First-principles data

Calculations on CaGaAlSi [P-3m1, #164] with DFT (PBEsol) yield a D_calc of 3.22 g/cc, a formation energy with respect to competing phases of 26 meV/atom and a total DOS at the Fermi energy of 0.26 per eV per atom. With DFT (r2SCAN), we obtain for La2GdSbO7 [Imma, #74] an average spin moment ms per Gd site including the moments it induces of 7 μB.